* Er₃Ni₇B₂ in P6₃/mmc: r2SCAN meta-GGA imaginary dielectric function ε_2 (interband only) at 3 eV 12, imaginary dielectric function ε_2 (interband only) at 5 eV 6.9